Simulation summary

* MgZnO2 (P-4m2): GGA-PBEsol conventional cell volume 47.28 Å³, number of formula units Z 1
* brannerite-type CuV2O6 (C2/m, No. 12): r²SCAN conventional cell volume (Z = 2) 198.2 Å³
* LiCl·H2O (Cmcm, No. 63): r²SCAN+rVV10 conventional cell volume (Z = 8) 432.4 Å³, volume per atom 10.81 Å³
* Mg2ZnO3 (Immm, No. 71): GGA-PBE conventional cell volume 117.5 Å³, number of formula units Z 2
* monoclinic Na2CO3: r²SCAN conventional cell volume (Z = 4) 268.0 Å³
* Pd2OF2 (C2/c, No. 15): r²SCAN conventional cell volume 268.6 Å³, number of formula units Z 4
* Mo3Al2N (P4132): r²SCAN conventional cell volume (24 atoms) 317.0 Å³
* TaAu6Sb (P4/mmm, No. 123): r²SCAN conventional cell volume 149.5 Å³, number of formula units Z 1